Simulation summary

GGA-PBE predicts that monoclinic lanthanum nitride LaN₃ (space group No. 12) has a volume of the conventional unit cell (Z = 4) of 232.3 Å³. GGA-PBEsol gives tetragonal yttrium iron cobalt carbide YFe₂CoC (space group No. 123) a volume of the conventional unit cell (5 atoms) of 58.05 Å³ and a volume per atom of 11.61 Å³. r2SCAN+rVV10 gives monoclinic CaZn₂Br₆·6H₂O (space group No. 12) a volume of the conventional unit cell of 1686 Å³ and a number of formula units Z of 4. GGA-PBE gives orthorhombic Tm-Ni-Pb compound TmNiPb (space group No. 62) a volume of the conventional unit cell of 249.4 Å³ and a number of atoms in the cell of 12.